formula; functional; breakdown voltage [V]; peak field at breakdown [MV/cm]; log10 of the tunnelling current at breakdown [A/cm²]; electrons' drift velocity at breakdown [10⁷ cm/s]
2H-AlGaN2 layer (7 µm, 1e16 cm⁻³ doping); VASP (PBE); 1720; 3.18; -4.96; 0.984